DFT results

Within VASP (PBEsol with hybrid band edges), SiC (polytype 4H, dopant Al, dopant concentration 10^19.85/cm³, growth temp. 1800 °C, anion share 1) is found to have a log10 of the holes per cm³ of 17.39, a log10 of the compensating charge per cm³ of 17.34 and a supersaturation of 0.0262 eV.